Calculated properties

HSE06 run on rhombohedral K2MnGeBr6 (R-3, #148) finished: calculated minimum direct band gap = 3.24 eV
GW (G0W0@r²SCAN) run on tetragonal Hg2GeSiP4 (I-4, #82) finished: calculated minimum direct band gap = 1.38 eV, QP weight at the VBM = 0.77, QP weight at the CBM = 0.78, calculated electronic band gap E_g with SOC included = 1.37 eV, calculated direct band gap with SOC = 1.37 eV
HSE06 run on hexagonal beryllium sulfide (P63mc, #186) finished: calculated minimum direct band gap = 5.32 eV, calculated electronic band gap E_g with SOC included = 4.17 eV [experimental value: BeS (F-43m): band gap 5.5 eV]
HSE06 run on tetragonal CdSb2O4 (P42/mbc, #135) finished: calculated minimum direct band gap = 3.73 eV, calculated electronic band gap E_g with SOC included = 3.70 eV, theoretical density = 5.48 g/cm^3, E_hull (compound itself excluded from the hull) = 9 meV atom⁻¹
HSE06 run on BaAuScSe3 (Cmcm) finished: calculated minimum direct band gap = 1.77 eV, calculated electronic band gap E_g with SOC included = 1.54 eV, calculated direct band gap with SOC = 1.74 eV
HSE06 run on monoclinic Cs3LaSm2S6 (C2/m, #12) (remark: 4f levels left out) finished: calculated minimum direct band gap = 3.33 eV
HSE06 run on Cr(OH)3 (R-3) finished: calculated minimum direct band gap = 4.40 eV
HSE06 run on orthorhombic CsRbGa2O(BO3)2 (C2221, #20) finished: calculated minimum direct band gap = 5.36 eV
HSE06 run on monoclinic C6H16Cl4CoN2 (C2/c, #15) finished: calculated minimum direct band gap = 4.82 eV
HSE06 run on tetragonal Mn3GeTe (P4/nmm, #129) finished: calculated minimum direct band gap = 0.86 eV, calculated electronic band gap E_g with SOC included = 0.82 eV
HSE06 run on trigonal tripotassium sodium diselenate finished: calculated minimum direct band gap = 5.96 eV, calculated electronic band gap E_g with SOC included = 5.96 eV
HSE06+D3 run on orthorhombic La3AlTe6 (Cmc21, #36) finished: calculated minimum direct band gap = 1.76 eV, theoretical density = 5.94 g/cm^3, E_hull (compound itself excluded from the hull) = 57 meV atom⁻¹